Simulation summary

Crystal & Space group & Theory & Volumetric mass density [g cm⁻³] & E$_{hull}$ (compound itself excluded from the hull) [meV per atom] \\
\hline
tetragonal Li$_4$Fe$_3$GaO$_8$ & P$\bar{4}$m2 & r2SCAN+U & 4.59 & 17 \\